Computed values

DFT-r2SCAN predicts that interstitial Si in Fe4AlSi3 (P4/mmm) has a volume that one added Si atom takes up of 26.7 Å³ and a change of the cell's net moment with one Si atom added of 3.2 μB.

DFT-r2SCAN gives orthorhombic Sc<sub>5</sub>Pd<sub>6</sub>In (Immm) a volume of 17.8 Å³ per atom.

DFT-r2SCAN gives hexagonal Sc<sub>4</sub>GaGeC<sub>2</sub> (P-6m2) a volume of 16.9 Å³ per atom.

DFT-r2SCAN predicts that Ruddlesden–Popper Sr<sub>3</sub>V<sub>2</sub>O<sub>7</sub> (I4/mmm) (remark: the magnetic order is undecided) has a largest atomic moment of 0.81 μB, a magnetisation of 0.16 T, a size of the spin polarisation at Fermi level of 100 % and a lead of parallel spins over the best other order of 0.0 meV per magnetic atom.

DFT-r2SCAN predicts that the 121Sb Mössbauer parameters of cubic TiTcFeSb (F-43m) has an isomer shift against InSb (Sb) of 4.22 mm/s and a quadrupole coupling (Sb) of 0.00 mm/s.

r2SCAN+rVV10 predicts that monoclinic NaGaSeS (Cc) has an energy above hull of 5 meV/atom, a cohesive energy of 3.55 eV/atom and a density of 3.58 g/cm³.

HSE06 + SOC predicts that trigonal SrCd<sub>2</sub>As<sub>2</sub> (P-3m1) has a undoped conductivity over relaxation time (600 K) of 0.00066 ×10¹⁸ per Ω m s and a undoped conductivity over relaxation time (900 K) of 0.020 ×10¹⁸ per Ω m s.

r2SCAN+SOC predicts that trigonal MoVRuC (P-3m1) has a density of states within about 0.2 eV of the Fermi level of 0.665 states/eV per atom.